Computed values

PBEsol predicts that Hf3Si4C7 (R3m) has a cell volume per atom of 12.5 A^3/atom.
r2SCAN predicts that Nb3PdAg (I4mm) has an average Bader volume per Nb atom of 16.5 Å³, an average Bader volume per Pd atom of 18.5 Å³ and an average Bader volume per Ag atom of 18.1 Å³.
r2SCAN predicts that GdMoO4Cl (C2/m) (at 300 kelvin) has a percentage ratio of third-order to harmonic forces under classical thermal sampling of 14, a Γ_4ph as a percentage of Γ_total for heat-carrying phonons of 23 and a wave-like tunneling share of κL in percent of 17.
r2SCAN+rVV10 gives Ba2MgSb2 (Ibam) an energy above the ground-state hull of 0.0 meV per atom, a cohesive energy Ec of 3.54 eV per atom, a density of 4.81 g/cm^3 and a formation energy per atom including spin-orbit coupling of -1.166 eV per atom.
r2SCAN predicts that ScHfCoNi (F-43m) (remark: metallic, and in good metals electrons carry most of the heat) has a bulk modulus divided by modulus of rigidity of 1.87, a longitudinal elastic wave velocity (vl) of 4.93 km/s, a shear-wave speed cs of 2.75 km/s, an average acoustic velocity of 3.07 km/s, a T_Debye of 364 K and a minimal lattice thermal conductivity (k_min) of 0.92 W/(m K).
r2SCAN gives 3C-SiC(001) covered by ScPd3 a γ_int of 1.47 J/m².
r2SCAN gives Ti4TaAl5 (P4/mmm) a number of electrons in occupied 3d states per Ti atom of 3.0, a mean energy of the filled titanium 3d states measured from the Fermi level of -1.36 eV, a number of electrons in occupied 5d states per Ta atom of 4.1, a mean energy of the filled tantalum 5d states measured from the Fermi level of -2.45 eV, a number of electrons in occupied 3p states per Al atom of 2.4 and a mean energy of the filled aluminum 3p states measured from the Fermi level of -3.12 eV.
r2SCAN gives La2Te4O11 (C2/c) a mean net atomic charge of La from Bader analysis of 2.28 e, a mean net atomic charge of Te from Bader analysis of 2.34 e and a mean net atomic charge of O from Bader analysis of -1.26 e.
HSE06 gives HfPdNi2Si4 (Pm) ([001] axis strained uniaxially by +2.4%) a density of states N(E) averaged over approximately EF ± 0.2 eV of 0.316 states/eV per atom.
r2SCAN+rVV10 gives Li2SnS3 (C2/c) a bulk modulus B0 of 48 GPa.
r2SCAN predicts that a Ce-for-In substitution in indium-gallium-zinc-oxygen glass (14.3 at.% In, 14.3 at.% Ga, 14.3 at.% Zn and 57.1 at.% O) (EF = E_VBM, μ_Ce = E(fcc Ce), μ_In = E(tetragonal In), energies per atom, average over sites) (remark: the same calculation in HSE06 failed its lab check; a learned potential made the glass; a lower structure may be missing) has a formation energy for q = 0 of -4.36 eV.
r2SCAN predicts that K3ZnH5 (I4/mcm) has a K root mean square displacement (1D RMSD) at 0 K of 0.068 Å, a Zn root mean square displacement (1D RMSD) at 0 K of 0.054 Å and a H root mean square displacement (1D RMSD) at 0 K of 0.171 Å.
r2SCAN gives Ni2IrCu (P4/mmm) a cell volume per atom of 11.8 A^3/atom.
PBEsol predicts that Na3AuI2 (I4/mmm) has a bulk modulus B0 of 18 GPa.
r2SCAN predicts that Y2NiZnC (P4/mmm) has a Vzz(Zn) of -2.50 ×10²¹ V/m², a η of the EFG at Zn of 0.00, an absolute value of eQV_zz/h at the zinc nucleus of 7.37 MHz, a maximum zinc nuclear quadrupole resonance (NQR) frequency of 2.21 MHz, a Vzz(C) of -1.96 ×10²¹ V/m² and a η of the EFG at C of 0.00.
r2SCAN+rVV10 gives Y6InGe2Se3 (C2/m) an ωp of 2.04 eV, a root mean square (RMS) electron velocity on the Fermi surface of 3.40 ×10⁵ m/s, a ρλ of 44.1 ×10⁻¹⁶ Ω m², a smallest intraband plasma frequency of 1.57 eV, a plasma frequency along the direction where it is highest of 2.24 eV and an electrical resistivity times electron mean free path (ρ·λ) for transport along the best axis of 36.2 ×10⁻¹⁶ Ω m².